compound & symmetry & case & observed & functional & remark & result \\
\hline
Rb4AuS & R-3m & - & - & r²SCAN+rVV10 & - & shear modulus G 6 GPa; Young's modulus 15 GPa \\
BeAl2O4 & Pnma & - & formation enthalpy = -2298.5 kJ/mol (chrysoberyl, 298 K) & HSEsol & - & formation energy -3.19 eV per atom \\
film of monoclinic Cu2GeS3(010) on cubic InAs(110) & - & - & - & r²SCAN+rVV10 with HSE06 band edges & - & Ev(Cu2GeS3) - Ev(InAs) 0.26 eV; Ec(Cu2GeS3) - Ec(InAs) 1.20 eV \\
Ga2AlP2N & Cm & - & - & DFT (PBEsol) & - & V/N 16.7 Å³ per atom \\
AsPO2F6 & P-1 & - & - & r²SCAN+D3(BJ) & - & calculated band-gap energy 5.83 eV \\
Pb2CdI6 & P-31m & -0.75% biaxial strain in the (0001) plane & - & rVV10 & - & lowest zone-center optical phonon frequency (negative if imaginary) 17.51 cm-1 \\
PuPdIn & P63/mmc & - & - & DFT (r2SCAN) & - & formation energy -0.65 eV per atom \\
Ir5In2Sn5 & I4mm & - & - & DFT (r2SCAN) & - & plasma energy ħω_p 2.64 eV; vF,rms 3.00 ×10⁵ m/s; electrical resistivity times electron MFP 24.1 ×10⁻¹⁶ Ω m²; lowest free-carrier plasma energy 2.57 eV; maximum plasma frequency 2.68 eV; ρλ along the most favorable axis 23.9 ×10⁻¹⁶ Ω m² \\
LaSeCl & Pnma & at 600 K & - & r²SCAN+rVV10 & - & phononic part of the thermal conductivity 1.3 W/(m·K); lattice thermal conductivity without isotope scattering 1.3 W/(m·K); lattice contribution to the thermal conductivity with 100 nm grains 1.1 W/(m·K); lattice thermal diffusivity αL 0.79 mm²/s; volumetric heat capacity at constant volume 1.63 MJ/(m³ K); heat-capacity-weighted anharmonic phonon linewidth as a percentage of frequency 3.5 \\
Tl2CuZnF6 & I4/mmm & - & - & hybrid DFT (HSE06) & - & calculated minimum direct energy gap 3.63 eV; calculated band gap including spin-orbit coupling 3.62 eV \\
ZrTiF6 & R-3m & (01-12) surface, ending in F over ZrTiF4 & - & r²SCAN+U & - & γ_surf 0.40 J m⁻² \\
MnGa2TeSe3 & P1 & - & - & r²SCAN+rVV10 & - & m*_DOS (electrons) 0.99 m_0; 300 K effective density of conduction-band states NC 2.5e+19 per cm³; E(next same-spin CB) − E(lowest CB) 0.04 eV; hole effective mass 1.3 m_0; density of states effective mass of holes 2.2 m_0; valence-band effective DOS at room temperature 8.4e+19 per cm³ \\
orthorhombic MoP2(010)/cubic YAg(100) stack & - & - & - & r²SCAN+rVV10 & - & work of separation per unit area 3.13 J m⁻²; smallest cross-interface atomic separation 2.61 angstrom; Φ(MoP2) − Φ(YAg) 1.65 eV \\
Ag4GaTe5 & I4/m & - & - & r²SCAN+rVV10 & - & CIELAB lightness L* 68; CIELAB red-green coordinate a* -1; b* coordinate in CIELAB colour space -2; CIELAB chroma C* 2 \\
C2H3CuN4S & P21/c & - & - & r²SCAN+rVV10 & - & layer height h from lowest to highest nucleus 9.01 angstrom; bulk interlayer spacing 7.81 angstrom; shortest interatomic distance between layers 2.22 angstrom \\
Nb2Se9 & P-1 & I on Se's site, site 2i at 0.23 0.43 0.09 & - & hybrid DFT (HSE06) & further charges may be stable & trap level Et − Ev (0/-) 0.17 eV; trap depth Ec − Et (0/-) 1.31 eV \\
amorphous Sb27Si19Se54 & - & - & - & r²SCAN+rVV10 & a learned potential made the glass & average Sb Born effective charge Z* 1.27 e; average Se Born effective charge Z* -1.48 e; average Si Born effective charge Z* 2.32 e \\
Sc3TeS & P21/m & - & - & DFT (r2SCAN) & - & PDOS(EF) of scandium 3d orbitals per eV per atom of Sc 0.95; PDOS(EF) of tellurium 5s orbitals per eV per atom of Te 0.004; PDOS(EF) of tellurium 5p orbitals per eV per atom of Te 0.039; PDOS(EF) of sulfur 3p orbitals per eV per atom of S 0.036 \\
ZrNbSb & I4/mmm & - & - & DFT (r2SCAN) & - & elastic tensor component C11 152 GPa; elastic tensor component C12 130 GPa; elastic tensor component C13 98.0 GPa; elastic tensor component C33 259 GPa; elastic tensor component C44 39.2 GPa; elastic tensor component C66 120 GPa \\
CaPtCuGa2 & I-4m2 & - & - & DFT (r2SCAN) & - & average QTAIM atomic volume of Ca 13.9 Å^3; average QTAIM atomic volume of Pt 25.2 Å^3; average QTAIM atomic volume of Cu 15.9 Å^3; average QTAIM atomic volume of Ga 18.0 Å^3 \\
Eu3Mg5Ge5 & Pnma & - & - & DFT (r2SCAN) & - & PDOS(EF) of europium 5d orbitals per eV per atom of Eu 0.25; PDOS(EF) of europium 4f orbitals per eV per atom of Eu 0.16; PDOS(EF) of germanium 4s orbitals per eV per atom of Ge 0.018; PDOS(EF) of germanium 4p orbitals per eV per atom of Ge 0.11 \\
La6RuRhIn2 & R-3 & - & - & DFT (r2SCAN) & - & Poisson's ratio σ 0.36; mass per unit volume 6.45 g/cm^3; bulk modulus B 48.8 GPa \\
Mg2Cu2Al & Immm & - & - & DFT (r2SCAN) & - & number of electrons in occupied 3d states per Cu atom 9.8; barycentre of the filled part of the Cu 3d band referenced to the Fermi energy -3.52 eV; number of electrons in occupied 3p states per Al atom 3.3; barycentre of the filled part of the Al 3p band referenced to the Fermi energy -3.03 eV \\
BiInO3 & Pnma & point defect V(Bi) & - & hybrid DFT (HSE06) & further charges may be stable; The perfect crystal gains by a distortion that a defect or a carrier set off in another calculation, so it is probably unstable at 0 K, and these numbers are for the undistorted form & trap level Et − Ev (+/-) 0.76 eV; trap depth Ec − Et (+/-) 2.93 eV; trap level Et − Ev (-/3-) 0.86 eV; trap depth Ec − Et (-/3-) 2.83 eV \\
U2ZrS5 & Pnma & - & - & DFT (r2SCAN) & - & vibrational free energy at 50 K 35 meV per atom; vibrational free energy at 100 K 31 meV per atom; vibrational free energy at 200 K 14 meV per atom; vibrational free energy at 298 K -14 meV per atom; vibrational free energy at 600 K -142 meV per atom; vibrational free energy at 1000 K -371 meV per atom \\
Ag3BO3 & R-3c & point defect F(O), in equilibrium with the phases into which the crystal would decompose & - & r²SCAN with HSE06 band edges & - & midgap formation energy 1.38 eV \\
Z-phase CrTaN & - & - & - & DFT (r2SCAN) & - & bulk modulus 268 GPa \\
Li2CaBi2 & P-3m1 & - & - & DFT (r2SCAN) & - & width of the hyperbolic energy window 0.11 eV; chroma C* 17; L* 63; colour coordinate a* 16; b* color value (+ yellow, − blue) 3; lowest of the three principal plasma energies 3.18 eV \\
rock-salt ThN & Fm-3m & - & bulk modulus = 175 GPa (NaCl-type, synchrotron XRD) & DFT (r2SCAN) & - & bulk modulus 187 GPa \\
In2Te5 & C2/m & - & - & r²SCAN+rVV10 & - & shear modulus G 12.6 GPa; Young's modulus 31.3 GPa; Poisson's ratio σ 0.24; mass per unit volume 5.94 g/cm^3; bulk modulus B 18.6 GPa; A^U 1.0 \\
Y2ScZn3 & P4/mmm & - & - & DFT (r2SCAN) & - & ε2^inter(0.5 eV) 20; ε2^inter(0.75 eV) 7.9; ε2^inter(1 eV) 10; ε2^inter(1.25 eV) 19; ε2^inter(1.5 eV) 20; ε2^inter(2 eV) 18 \\
MgZr2 & R-3m & - & - & DFT (r2SCAN) & - & shortest Zr–Zr bond length 3.08 angstrom; shortest Mg–Mg bond length 3.24 angstrom \\